CuI(110) [F-43m] deposited on CuInTe2(110) [I-42d] was studied in r2SCAN+rVV10, where its interfacial separation energy per unit area equals 0.66 J m⁻², its min. cross-interface atomic distance equals 2.52 Å and its dipole-induced energy shift at the interface equals -0.02 eV. Within r2SCAN+rVV10, Cd2GeCl6 [P-31m, #162] is found to have a main component Vzz of the EFG tensor at Cd of 1.75 ×10²¹ V/m², a Cd quadrupolar asymmetry parameter ηQ of 0.00, a main component Vzz of the EFG tensor at Ge of 1.48 ×10²¹ V/m², a Ge quadrupolar asymmetry parameter ηQ of 0.00, a Ge quadrupolar coupling magnitude of 7.03 MHz and a highest ν_NQR(Ge) of 1.17 MHz. A complex of a carbon-on-aluminum substitution and a zinc-on-aluminum substitution in α-aluminum(III) oxide [R-3c, #167] was studied in HSE06 hybrid DFT, where its Eb ((C_{Al}–Zn_{Al})^{3+} from C_{Al}^{2+} + Zn_{Al}^{+}, positive means attraction) equals 0.48 eV, its Eb ((C_{Al}–Zn_{Al})^{2+} from C_{Al}^{2+} + Zn_{Al}^{0}, positive means attraction) equals 0.83 eV, its Eb ((C_{Al}–Zn_{Al})^{+} from C_{Al}^{+} + Zn_{Al}^{0}, positive means attraction) equals 0.88 eV, its Eb ((C_{Al}–Zn_{Al})^{0} from C_{Al}^{+} + Zn_{Al}^{-}, positive means attraction) equals 0.81 eV, its Eb ((C_{Al}–Zn_{Al})^{-} from C_{Al}^{0} + Zn_{Al}^{-}, positive means attraction) equals 0.37 eV and its Eb ((C_{Al}–Zn_{Al})^{2-} from C_{Al}^{-} + Zn_{Al}^{-}, positive means attraction) equals -0.04 eV. Within r2SCAN meta-GGA, Ba4SnSiO8 [Pm, #6] is found to have a lowest zone-centre optic mode frequency (negative when imaginary) of -33.78 1/cm, a mean clamped-ion dielectric constant of 3.277 and a static refractive index n(0) averaged over directions of 1.810. Within PET-OMAD-S (machine-learned potential), AuAg2Zn [I4/mmm, #139] is found to have a lowest zone-centre optic mode frequency (negative when imaginary) of 93.20 1/cm. Within r2SCAN+U, K2Fe3(P2O7)2·2H2O [P21/c] is found to have a ΔE_hull of 0.0 meV atom⁻¹ and a ρ of 3.03 g/cm³. Within r2SCAN+rVV10, TiSnS4 [C2/m, #12] is found to have a Ti 3d orbital occupancy per atom of 2.5, a centroid of the occupied Ti 3d PDOS (EF = 0) of -2.87 eV, a Sn 5s orbital occupancy per atom of 1.1, a centroid of the occupied Sn 5s PDOS (EF = 0) of -8.37 eV, a Sn 5p orbital occupancy per atom of 2.0 and a S 3p orbital occupancy per atom of 4.6. amorphous Al0.49Si0.4Sr0.11O1.5N0.1 was studied in a learned potential, where its mass density equals 2.842 g/cm³, its atomic number density equals 74.746 atoms/nm³ and its mean cationic coordination number equals 4.456. Within r2SCAN+rVV10, RbKSeS [P3m1, #156] is found to have a K quadrupolar coupling magnitude of 1.13 MHz, a highest ν_NQR(K) of 0.567 MHz, a main component Vzz of the EFG tensor at Se of 64.7 ×10²¹ V/m², a Se quadrupolar asymmetry parameter ηQ of 0.00, a main component Vzz of the EFG tensor at S of 27.5 ×10²¹ V/m² and a S quadrupolar asymmetry parameter ηQ of 0.00. Within vdW-DF3-opt1, the (001) surface of cubic Zr2C [Fd-3m] (9.3 Å film) is found to have a density of electronic states g(E) within roughly 0.2 eV on either side of the Fermi level of 0.628 states/eV per atom. Within r2SCAN+rVV10 and r2SCAN, Ag2CdSiTeSe3 [Cm, #8] is found to have a Fröhlich α (electrons) of 0.317, a polaron binding energy E_pol (electron) of 6.8 meV, an electron polaron effective mass of 0.12 m0, a dimensionless Fröhlich hole–phonon coupling constant of 0.912, a hole polaron stabilization energy of 20 meV and a hole polaron effective mass of 1.0 m0. Cu2SnTe3 [Imm2, #44] was studied in r2SCAN+rVV10, where its solar absorptance at zero transmittance equals 63 %, its visible light transmittance of a 10 nm film equals 43 %, its spectral width of the indefinite-permittivity range equals 0.00 eV and its mean ε2 over 800–2500 nm (interband only, no Drude term) equals 11. Within r2SCAN meta-GGA, the As_Ga + Ga_As antisite pair in CuAu-ordered Ga2AsP (charge: 0) is found to have an energy required to interchange two atoms on nearby lattice sites of 2.90 eV. Within r2SCAN meta-GGA, MgCdO2 [I-42d] is found to have a V/N of 13.8 Å3/atom. Within optB88-vdW, LiCd2GaTe4 [I-42m] is found to have a V/N of 33.1 Å3/atom. The (100) surface of Rh3Ga [Pmmn] (8.7 Å film) was studied in DFT (PBEsol), where its work function equals 4.95 eV. Within r2SCAN meta-GGA, TbPtGe2 [Immm, #71] is found to have a stiffness coefficient c44 of 73.7 GPa, a stiffness coefficient c55 of 41.7 GPa and a stiffness coefficient c66 of 59.6 GPa. Within r2SCAN shifted to the HSE06 gap, SrZrF6 (strontium hexafluorozirconate) [Fm-3m, #225] is found to have an absorption threshold for vertical transitions at α = 10 μm⁻¹ of 9.78 eV, a direct contribution to the absorption coefficient at 589 nm of 0.00 per μm and a η_max of an ideal 0.5 μm thick solar cell (direct transitions only) of 0.0 %. Within r2SCAN+rVV10 shifted to the HSE06 gap, VSbSe4 [C2/m, #12] is found to have a static refractive index n(0) of 4.34, an electronic dielectric constant of 18.9, a real part of the complex refractive index at 589 nm of 2.47, a long-wavelength Δn of 1.401, a birefringence (λ = 589 nm) of 1.027 and an absorption threshold for vertical transitions at α = 1 μm⁻¹ of 0.65 eV. BaCrPu2N4 [Cmcm] was studied in r2SCAN meta-GGA, where its μ_Ba equals 0.07 μB, its μ_Cr equals 1.98 μB and its μ_Pu equals 4.10 μB. A complex of a phosphorus-on-carbon substitution and the hydrogen interstitial in 4H-carborundum was studied in HSE06 hybrid DFT (remark: shallow levels aren't counted), where its highest thermodynamically stable charge state equals 2 e and its lowest stable charge state q_min equals 0 e. Within r2SCAN+rVV10, Rb2TiBr6 [Fm-3m] is found to have a bulk modulus of 18 GPa. Within DFT (PBEsol), ScAgPdIn [I-4m2, #119] (constrained to the ScIrPdIn lattice) is found to have a lowest zone-centre optic mode frequency (negative when imaginary) of 116.7 1/cm. Within r2SCAN+rVV10, RhSiTe3 [R-3, #148] is found to have an in-plane (ab) electron effective mass of 0.27 m0 and an electron effective mass along [001] of 0.57 m0. Within r2SCAN+U+rVV10 shifted to the HSE06 gap, EuFe2Cl8 [P2/c, #13] is found to have a calculated absorption edge offset above Eg of 0.00 eV, an absorption threshold for vertical transitions at α = 10 μm⁻¹ of 1.22 eV and a η_max of an ideal 0.5 μm thick solar cell (direct transitions only) of 24.9 %. Within r2SCAN meta-GGA, Cs2Cu2P6O18·8H2O [P-1] is found to have a ΔE_hull of 28 meV atom⁻¹, an E_coh of 4.35 eV/atom and a ρ of 2.81 g/cm³. ZrNiPdAl [P-3m1, #164] was studied in r2SCAN meta-GGA, where its Zr 4d orbital occupancy per atom equals 3.0, its centroid of the occupied Zr 4d PDOS (EF = 0) equals -2.43 eV, its Ni 3d orbital occupancy per atom equals 8.8, its centroid of the occupied Ni 3d PDOS (EF = 0) equals -2.18 eV, its Pd 4d orbital occupancy per atom equals 9.2 and its centroid of the occupied Pd 4d PDOS (EF = 0) equals -3.90 eV. Within r2SCAN meta-GGA, Ta3Cr2 [I4/mmm] is found to have a V/N of 15.3 Å3/atom. Within r2SCAN with HSE06 band edges, O vacancy in X2-Lu2SiO5 [C2/c] (site 8f at 0.09 0.49 0.14) (remark: further charges may be stable) is found to have a zero-phonon energy for electron capture at a centre of charge +1 of 3.14 eV, a relaxation energy E_rel (electron capture, initial charge +1) of 1.40 eV, a mean phonon energy Eph for capture of an electron by the +1 charge state of 66 meV, a HR factor S, lower limit (e⁻ capture, charge state +1) of 21.3, a classical energy barrier to non-radiative electron capture by the defect in charge state +1 of 0.54 eV and an Eem (radiative e⁻ capture, initial charge +1) of 1.74 eV. A lithium-on-calcium substitution in gamma-dicalcium germanate (4a position with (x, y, z) = (0, 0, 0)) was studied in HSE06 hybrid DFT (remark: further charges may be stable), where its FWHM at room temperature of the luminescence from electron capture by a centre of charge 0 equals 0.74 eV. NiSi (nickel monosilicide) [C2/m, #12] was studied in r2SCAN meta-GGA, where its volume-normalized absorption cross section of a small nanosphere in water (400–700 nm) equals 15 μm²/μm³ and its volume-normalized absorption cross section of a small nanosphere in water (700–1350 nm) equals 7.7 μm²/μm³. Within r2SCAN meta-GGA, ThOs2Ge2 [I4/mmm] is found to have a lightness in the CIE L*a*b* color space of 70, a CIELAB a* of -2, a color parameter b* of -3 and a C*ab of 4.